Ta8CoSe8 (Pnma, No. 62)
functional: r2SCAN meta-GGA
unit-cell volume (Z = 4): 1341 Å³
volume per atom: 19.72 Å³

Pt4Tc (I4/m, No. 87)
functional: r2SCAN meta-GGA
unit-cell volume: 1206 Å³
number of formula units Z: 16
volume per atom: 15.07 Å³

Ag4Pt2InAl (P-6m2)
functional: r2SCAN meta-GGA
unit-cell volume (8 atoms): 146.2 Å³
volume per atom: 18.28 Å³

Hf5Ni3 (P4/mmm)
functional: vdW-DF-cx
unit-cell volume (8 atoms): 135.9 Å³

Hg2Pb2Se3Te (P3m1, No. 156)
functional: DFT-LDA
unit-cell volume: 264.4 Å³
number of formula units Z: 1

Cu3Ti (Pm-3m, No. 221)
functional: HSE03
remark: doubtful
unit-cell volume: 54.56 Å³
number of atoms in the cell: 4
volume per atom: 13.64 Å³

InMgCl3 (Pm-3m, No. 221)
functional: GAM
unit-cell volume: 129.9 Å³
number of formula units Z: 1
volume per atom: 25.99 Å³

B1 lithium chloride
functional: PET-OMAD-S+D3(BJ) (machine-learned potential)
unit-cell volume (Z = 4): 123.6 Å³

SnHfO3 (R3m)
functional: r2SCAN meta-GGA
unit-cell volume (hexagonal axes): 213.3 Å³
number of atoms in the cell: 15

Nb2CaBaO6 (P4/mmm, No. 123)
functional: r2SCAN meta-GGA
unit-cell volume: 132.7 Å³
number of formula units Z: 1

NaCl-type caesium fluoride
functional: PET-MAD-S 1.6 (machine-learned potential)
unit-cell volume: 217.9 Å³
number of atoms in the cell: 8
volume per atom: 27.24 Å³

Zr3O2 (R3m, No. 160)
functional: r2SCAN meta-GGA
unit-cell volume (hexagonal axes, 45 atoms): 676.4 Å³
volume per atom: 15.03 Å³

Na2O (P-3m1)
functional: r2SCAN meta-GGA
unit-cell volume (3 atoms): 55.29 Å³

CrMnC2O6 (R-3, No. 148)
functional: PET-OMat-S (machine-learned potential)
unit-cell volume (hexagonal axes): 318.4 Å³
number of formula units Z: 3

B2 TiRu (Pm-3m, No. 221)
functional: RPBE
unit-cell volume (Z = 1): 29.97 Å³

V5MnFe4 (P4/mmm)
functional: rVV10
unit-cell volume (Z = 1): 120.4 Å³
volume per atom: 12.04 Å³

In2AgCuBa4O8 (I4/mmm, No. 139)
functional: r2SCAN meta-GGA
unit-cell volume: 610.3 Å³
number of atoms in the cell: 32

Pd2SbTe3 (P-3m1, No. 164)
functional: r2SCAN meta-GGA
unit-cell volume: 295.9 Å³
number of atoms in the cell: 12

AuCu2Te3 (Cmcm, No. 63)
functional: r2SCAN+D4
unit-cell volume (Z = 4): 596.2 Å³

LiPt5 (P4/mmm, No. 123)
functional: HSE06 hybrid DFT
unit-cell volume: 86.89 Å³
number of atoms in the cell: 6

NbWMo2C2 (P21)
functional: r2SCAN meta-GGA
unit-cell volume: 153.2 Å³
number of atoms in the cell: 12
volume per atom: 12.77 Å³

HfMgN2 (I4_1/amd, No. 141)
functional: MACE-MPA-0 (machine-learned potential)
unit-cell volume (Z = 4): 177.8 Å³

W4PdGaS8 (F-43m)
functional: HSE06 hybrid DFT
unit-cell volume: 1011 Å³
number of formula units Z: 4

PtNb (P2/m, No. 10)
functional: SCAN
unit-cell volume (Z = 3): 94.67 Å³
volume per atom: 15.78 Å³

PtAu (P4/mmm)
functional: SevenNet-0 (machine-learned potential)
unit-cell volume (Z = 1): 33.63 Å³

Pt2NiCo21 (Immm, No. 71)
functional: DFT (PBEsol)
unit-cell volume: 522.4 Å³
number of formula units Z: 2

Ba3SrRhAu (Pmm2)
functional: r2SCAN meta-GGA
unit-cell volume: 226.4 Å³
number of atoms in the cell: 6
volume per atom: 37.74 Å³

NbTiO4 (Pc, No. 7)
functional: PET-OMat-S (machine-learned potential)
unit-cell volume (Z = 2): 138.8 Å³

HgZnPt2Hf2 (P-1, No. 2)
functional: MACE-MPA-0 (machine-learned potential)
unit-cell volume: 108.9 Å³
number of atoms in the cell: 6

Pb4Al6O12Te (I-43m)
functional: r2SCAN meta-GGA
unit-cell volume: 833.5 Å³
number of formula units Z: 2

InNbHf2 (Cmmm, No. 65)
functional: DFT (PBEsol)
unit-cell volume (Z = 2): 162.2 Å³

HgPdSm (P-62m, No. 189)
functional: r2SCAN+rVV10
unit-cell volume (9 atoms): 195.7 Å³